First-principles data

Zr$_6$PtPb$_2$ [P-62m, hexagonal] by r²SCAN → unit cell volume 204.0 Å³, number of formula units Z 1
Nb$_2$CN [C2/m, monoclinic] by PET-OMat-S (machine-learned potential) → unit cell volume (Z = 6) 271.2 Å³
WMo$_3$SeTe$_7$ [Pm, monoclinic] by PBE+D3(BJ) → cell volume V 285.9 Å³, number of atoms in the cell 12, volume per atom 23.82 Å³
MnSn [Pnma, orthorhombic] by r²SCAN → cell volume V (8 atoms) 159.5 Å³, volume per atom 19.94 Å³
chalcopyrite AgGaSe$_2$ by WC → volume of the unit cell 391.7 Å³, number of formula units Z 4, volume per atom 24.48 Å³
cubic GeSe by HSEsol → unit cell volume 171.3 Å³, number of formula units Z 4
Ti2GeO6 [C2] by rigid-ion Morse (force field) → unit cell volume 332.4 Å³, number of atoms in the cell 18
LaIrSb [P-62m, hexagonal] by r²SCAN → volume of the conventional unit cell 208.7 Å³, number of formula units Z 3
AgGaTe2 [I-42d] by r²SCAN → cell volume 491.5 Å³, number of formula units Z 4
Sr$_2$AlSi [P2$_1$/m, monoclinic] by r²SCAN → unit-cell volume 244.5 Å³, number of atoms in the cell 8, volume per atom 30.56 Å³
Rb$_2$Cu$_2$Cl$_3$Br$_3$ [Cm, monoclinic] by PET-OMat-S (machine-learned potential) → unit cell volume 584.7 Å³, number of formula units Z 2
WMo$_2$Mn [Imm2, orthorhombic] by GGA-PBEsol → unit-cell volume 113.7 Å³, number of formula units Z 2
cubic SrF$_2$ [Fm-3m, cubic] by LDA → conventional cell volume (Z = 4) 182.9 Å³
Ag$_2$MgGeO$_4$ [Pc, monoclinic] by r²SCAN → unit cell volume 221.0 Å³, number of atoms in the cell 16
HfNbC2 [P-6m2] by GGA-PBEsol → volume of the conventional unit cell (8 atoms) 95.13 Å³, volume per atom 11.89 Å³
TaTiPd$_2$Si$_4$ [Pm, monoclinic] by MACE-MPA-0 (machine-learned potential) → volume of the conventional unit cell (Z = 1) 118.7 Å³
La5Bi3O8Se4 [Amm2] by HSE → volume of the unit cell (40 atoms) 787.2 Å³, volume per atom 19.68 Å³
wurtzite HgSe by BLYP → cell volume V (Z = 2) 132.6 Å³, volume per atom 33.14 Å³
TiVRe [Imma, orthorhombic] by GGA-PBE → unit cell volume 187.5 Å³, number of formula units Z 4
SrO$_3$ [Aea2, orthorhombic] by optB88-vdW → cell volume 233.1 Å³, number of formula units Z 4
Ba$_3$SnCl$_2$ [Immm, orthorhombic] by LDA → unit-cell volume (Z = 2) 412.1 Å³
MgRhSi [P4/nmm, tetragonal] by r²SCAN → conventional cell volume (6 atoms) 97.62 Å³, volume per atom 16.27 Å³
CoPtCu$_2$ [P4mm, tetragonal] by EAM (force field) → unit cell volume (Z = 1) 48.55 Å³
AuCdSn$_8$ [C222, orthorhombic] by GGA-PBE → volume of the unit cell (20 atoms) 553.6 Å³, volume per atom 27.68 Å³
ScPdAg$_4$ [F-43m, cubic] by r²SCAN → unit cell volume (Z = 4) 433.1 Å³
ScWN$_3$ [R3c, rhombohedral] by HSE → volume of the conventional unit cell (hexagonal axes, 30 atoms) 345.2 Å³
CdSnO$_3$ [R32, rhombohedral] by SevenNet-0 (machine-learned potential) → volume of the conventional unit cell (hexagonal axes, Z = 6) 405.7 Å³
beta-SrCN$_2$ by r²SCAN → unit cell volume (hexagonal axes) 206.3 Å³, number of atoms in the cell 12
CdSc2S4 [Fd-3m] by HSE → unit cell volume 1253 Å³, number of formula units Z 8
CaTiGa [P4/nmm, tetragonal] by HSE → unit cell volume 140.2 Å³, number of atoms in the cell 6
Al$_3$NPAs [Cm, monoclinic] by r²SCAN → cell volume 205.5 Å³, number of atoms in the cell 12, volume per atom 17.13 Å³
InAl$_2$NAs$_2$ [P3m1, trigonal] by r²SCAN → unit cell volume 240.3 Å³, number of formula units Z 2, volume per atom 20.03 Å³